Computed values

Compound	Space group	Theory	net magnetisation with non-collinear spins allowed [μB per formula unit]
Mn₃CdS₄	P-43m	r²SCAN, by a search for non-collinear orders	0.00
Fe₂O₃	C2	r²SCAN+U, by a search for non-collinear orders	2.50
Sr2Mn5As4F2	P-4m2	r²SCAN, by a search for non-collinear orders	2.77